[DFT-r2SCAN] Ni3PtCo2 (space group P3m1, #156) (remark: another spin order may be lower): total magnetic moment = 6.18 μB/formula unit
[DFT-r2SCAN] Ga2Ag2TeS3 (space group C2, #5): total magnetic moment = 0.00 μB/formula unit
[DFT-r2SCAN] IrMgO4 (space group I41md, #109): total magnetic moment = 0.00 μB/formula unit
[DFT-PBEsol] Ir2Rh3CoP3 (space group Imm2, #44): total magnetic moment = 0.00 μB/formula unit